Computed values

With HSE06, we obtain for a vacancy–H defect pair (v_O–H_i) in theta-Al2O3 [C2/m, No. 12] (remark: the atom fills the vacancy) a binding energy (positive if they attract) (v_O(0) + H_i(+1) → v_O–H_i(+1)) of 2.17 eV.
Calculations on a Hf–K defect pair (Hf_Si–K_i) in α-quartz SiO2 with HSE06 yield a binding energy (positive if they attract) (Fermi level at the valence band's top) of 0.27 eV and a binding energy (positive if they attract) (Fermi level at mid-gap) of 0.26 eV.
Calculations on an Al–Al defect pair (Al_Zr–Al_Zr) in monoclinic ZrO2 with HSE06 (remark: the host may rearrange around Al_Zr–Al_Zr(+1); a lower state of Al_Zr–Al_Zr(+1) may be missing; the host may rearrange around Al_Zr(+1)) yield a binding energy (positive if they attract) (Fermi level at the host's own trapped hole's level) of 2.03 eV.
Calculations on an As–Sb defect pair (As_Ge–Sb_Ge) in diamond-cubic Ge [Fd-3m, No. 227] with HSE06 yield a binding energy (positive if they attract) (As_Ge(+1) + Sb_Ge(+1) → As_Ge–Sb_Ge(+2)) of -0.42 eV and a binding energy (positive if they attract) (As_Ge(+1) + Sb_Ge(+1) + 2 e⁻ → As_Ge–Sb_Ge(0)) of 0.16 eV.
Calculations on C on P's site next to Si on In's site in zinc-blende InP [F-43m] with HSE06 yield a binding energy (positive if they attract) (C_P(-1) + Si_In(+1) → C_P–Si_In(0)) of 0.54 eV.
With HSE06, we obtain for B on Si's site next to Hf on Si's site in beta-Si3N4 [P63/m] a binding energy (positive if they attract) (B_Si(0) + Hf_Si(0) → B_Si–Hf_Si(0)) of 0.48 eV and a binding energy (positive if they attract) (B_Si(-1) + Hf_Si(0) → B_Si–Hf_Si(-1)) of 0.38 eV.
With r²SCAN, we obtain for a Ta–Y defect pair (Ta_Hf–Y_Zr) in hafnium zirconium oxide HfZrO4 [Pc, No. 7] (long-range-ordered alloy) a binding energy (positive if they attract) (Ta_Hf(+1) + Y_Zr(0) → Ta_Hf–Y_Zr(+1)) of 0.14 eV, a binding energy (positive if they attract) (Ta_Hf(+1) + Y_Zr(-1) → Ta_Hf–Y_Zr(0)) of 0.25 eV and a binding energy (positive if they attract) (Ta_Hf(0) + Y_Zr(-1) → Ta_Hf–Y_Zr(-1)) of 0.13 eV.
With HSE06, we obtain for an Al–vacancy defect pair (Al_Zn–v_Te) in zinc telluride ZnTe [F-43m, No. 216] (remark: the host may rearrange around Al_Zn–v_Te(-1); Al_Zn–v_Te can rearrange into a lower defect; v_Te can rearrange into a lower defect) a binding energy (positive if they attract) (Al_Zn(+1) + v_Te(0) + 2 e⁻ → Al_Zn–v_Te(-1)) of 1.86 eV.